Simulation summary

Within DFT (r2SCAN), Sc5Rh4Pd (P4/mmm) is found to have a R at λ = 450 nm of 28 %, a R at λ = 550 nm of 45 %, a R at λ = 633 nm of 57 % and a R at λ = 650 nm of 58 %. amorphous Mg0.6Y0.4O1.03N0.11 on GaN was studied in r2SCAN with hybrid band edges (remark: a learned potential made the glass), where its valence band offset (barrier for holes) equals 0.405 eV. Within r2SCAN+rVV10, tetragonal CaWO4 (I4_1/a) is found to have a maximum acousto-optic figure of merit M2 for longitudinal waves of 5.08 10⁻¹⁵ s³/kg, a largest Brillouin scattering figure of merit n⁷p²/ρv of 170 10⁻⁹ m² s/kg, a pressure coefficient of the mean refractive index of 7.92 10⁻³ per GPa and a max. stress optical coefficient (SOC) of 13.97 per TPa. Within DFT-PBEsol, tetragonal Sr4Ti3O10 (I4/mmm) (+4.5% [110]/[001] shear strain) is found to have a strain energy per atom of 6.834 meV atom⁻¹ and a shear stress τ of 3.895 GPa. orthorhombic CsCuCdF6 (Imma) was studied in DFT (r2SCAN), where its magnitude of CQ(Cu) equals 26.4 MHz, its frequency of the uppermost Cu NQR line equals 13.2 MHz, its EFG Vzz (Cd) equals 8.41 ×10²¹ V/m² and its EFG asymmetry parameter η at the Cd site equals 0.75. tetragonal Ag2HgSiS4 (I-42m) was studied in DFT (r2SCAN), where its formation energy from the elements equals -0.4 eV/atom. orthorhombic NiGe (Pnma) was studied in DFT (r2SCAN), where its density of states N(E) averaged over approximately EF ± 0.2 eV equals 0.302 states/eV per atom. Within DFT (r2SCAN), a neutral nitrogen vacancy in antiperovskite Sc3InN (Pm-3m) (N-rich) is found to have a formation energy of the unrelaxed defect of 5.36 eV. the monoclinic LaGaTe2 (011) surface (P2_1/m) was studied in r2SCAN+rVV10, where its surface energy per unit area equals 0.6 J m⁻². Within DFT (r2SCAN), tetragonal LaMnIrSi2 (I-4m2) (remark: metallic, and in good metals electrons carry most of the heat) is found to have a ratio of bulk modulus to shear modulus of 1.53, a longitudinal sound velocity of 5.38 km/s, a transverse sound velocity of 3.18 km/s, an average sound velocity of 3.52 km/s, a characteristic Debye temperature Θ of 402 K and a κ_min of 0.96 W/(m·K). Within DFT (r2SCAN), monoclinic LaNiSi (P2_1/c) is found to have a 5d orbital population per La atom (occupied states) of 2.2, a barycentre of the filled part of the La 5d band referenced to the Fermi energy of -2.47 eV, a 4f orbital population per La atom (occupied states) of 0.2, a barycentre of the filled part of the La 4f band referenced to the Fermi energy of -1.86 eV, a 3d orbital population per Ni atom (occupied states) of 8.9 and a barycentre of the filled part of the Ni 3d band referenced to the Fermi energy of -2.51 eV. Within r2SCAN+rVV10, CuP4S3Br (Cmce) is found to have a conduction-band effective mass along c of 1.2 mₑ, a me*[100] of 1.4 mₑ and an effective mass of electrons along the crystallographic b axis of 3.5 mₑ. Within r2SCAN+SOC, hole-type charge carriers in cubic Pd3Ga7 (Im-3m) (remark: The undoped crystal's own electrons and holes change the coefficient by 10 μV/K or more up to 10²¹ per cm³ at 300 K, up to 10²¹ at 600 K and up to 10²¹ at 900 K, and the second set's often at heavier doping and lower temperature too. Those values hang on the overlap, and on giving electrons and holes the same relaxation time. HSE06 gives these bands no gap) is found to have a thermopower at 600 K for a doping level of 1e+18 cm⁻³ of 3 μV/K, a thermopower at 600 K for a doping level of 1e+19 cm⁻³ of 3 μV/K, a thermopower at 600 K for a doping level of 1e+20 cm⁻³ of 3 μV/K and a thermopower at 600 K for a doping level of 1e+21 cm⁻³ of 1 μV/K. Nitrogen at the tellurium position in tetragonal AgHg2AlTe4 (I-42m) was studied in r2SCAN+rVV10 with HSE06 band edges, where its transition level ε(−/0) measured from the VBM equals 0.02 eV and its transition level ε(−/0) measured down from the CBM equals 0.95 eV. Within DFT (r2SCAN), tetragonal K4TeO5 (I4) is found to have an EFG Vzz (K) of -3.43 ×10²¹ V/m², an EFG asymmetry parameter η at the K site of 0.68, a magnitude of CQ(K) of 5.00 MHz, a frequency of the uppermost K NQR line of 2.69 MHz, an EFG Vzz (Te) of 5.16 ×10²¹ V/m² and an EFG asymmetry parameter η at the Te site of 0.00. Within r2SCAN+rVV10 with HSE06 band edges, fluorine at the tellurium position in monoclinic Ag2HgSnTe3S (Cm) (Wyckoff position 2a at (0.64, 0, 0.19), chemical potentials most favourable to the defect) is found to have a defect formation energy at mid-gap of 1.20 eV. orthorhombic CoPS (Pbca) was studied in DFT (r2SCAN), where its EFG Vzz (Co) equals -2.11 ×10²¹ V/m², its EFG asymmetry parameter η at the Co site equals 0.08, its magnitude of CQ(Co) equals 21.4 MHz, its frequency of the uppermost Co NQR line equals 4.58 MHz, its EFG Vzz (P) equals 9.77 ×10²¹ V/m² and its EFG asymmetry parameter η at the P site equals 0.16. Within r2SCAN+rVV10, trigonal MgCdSnCl6 (P-31c) is found to have a calculated VBM–CBM gap of 3.5 eV. Within DFT (r2SCAN), orthorhombic ZrSnS4 (Imma) is found to have a formation energy from the elements of -1.1 eV/atom. Within DFT (r2SCAN), tetragonal WRh9Ga2 (P4/mmm) is found to have a V/N of 14 Å³ per atom. cubic Ba2BiTeO6 (Fm-3m) was studied in DFT (r2SCAN), where its bulk modulus equals 125 GPa. Within r2SCAN+rVV10, triclinic Ti13Ni2 (P-1) is found to have a magnetic moment per atom of 0.0 μ_B/atom. Within r2SCAN+rVV10 shifted to the HSE06 gap, orthorhombic BiCuTe2 (Pnma) is found to have a n (E ∥ a, λ = 589 nm) of 4.62, a nb(589 nm) of 5.54 and a refractive index along the c axis at 589 nm of 5.23. Cs2RbPuF6 (Fm-3m) was studied in r2SCAN+U, where its volume magnetization μ0M equals 0.24 T. Within DFT (r2SCAN), CuScS2 (R3m) is found to have an avg. Bader charge (Cu) of 0.53 e, an avg. Bader charge (Sc) of 1.82 e and an avg. Bader charge (S) of -1.18 e. Within DFT (r2SCAN), Ca3UP4 (P2/c) is found to have an EFG Vzz (U) of -7.52 ×10²¹ V/m² and an EFG asymmetry parameter η at the U site of 1. cubic KTaO3 ((110)-plane biaxial strain: +0.5%) was studied in hybrid DFT (HSE06), where its theoretical density equals 6.971 g/cc, its average nearest-neighbor distance equals 2.160 Å, its shortest Ta–neighbor distance in the first coordination shell equals 1.996 Å, its largest Ta–ligand distance in the first coordination shell equals 2.004 Å and its ε⊥ (normal to the (110) plane) equals -0.326 %. Experiment gives unstrained KTaO3 (cubic perovskite, Pm-3m) a density of 7.012 g/cm³. Within r2SCAN+rVV10, RbTlMgI4 (P21/m) is found to have an EFG Vzz (Rb) of -1.45 ×10²¹ V/m², an EFG asymmetry parameter η at the Rb site of 0.21, a magnitude of CQ(Rb) of 4.69 MHz, a frequency of the uppermost Rb NQR line of 2.36 MHz, an EFG Vzz (Tl) of 7.02 ×10²¹ V/m² and an EFG asymmetry parameter η at the Tl site of 0.54. triclinic C8H18BBr2NO2 (P-1) was studied in r2SCAN+rVV10, where its elastic tensor component C11 equals 22.5 GPa, its elastic tensor component C12 equals 7.5 GPa, its elastic tensor component C13 equals 4.6 GPa, its elastic tensor component C22 equals 19.4 GPa, its elastic tensor component C23 equals 5.2 GPa and its elastic tensor component C33 equals 15.6 GPa. Within DFT (r2SCAN), trigonal RbAl(SeO4)2 (P-3) is found to have an energy above the convex hull of 0.0 meV atom⁻¹, an atomization energy per atom of 4.18 eV/atom and a theoretical density of 3.70 g/cc. low-temperature monoclinic Na2B12H12 was studied in DFT (r2SCAN), where its vibrational free energy F_vib at T = 50 K equals 183 meV atom⁻¹, its vibrational free energy F_vib at T = 100 K equals 182 meV atom⁻¹, its vibrational free energy F_vib at T = 200 K equals 177 meV atom⁻¹, its vibrational free energy F_vib at T = 298 K equals 170 meV atom⁻¹, its vibrational free energy F_vib at T = 600 K equals 128 meV atom⁻¹ and its vibrational free energy F_vib at T = 1000 K equals 34 meV atom⁻¹. Within hybrid DFT (HSE06), GaSnO2F (P4mm) is found to have a calculated minimum direct energy gap of 3.96 eV, a calculated band gap in the presence of spin-orbit coupling of 3.27 eV and a calculated smallest same-k valence-to-conduction gap with SOC of 3.95 eV.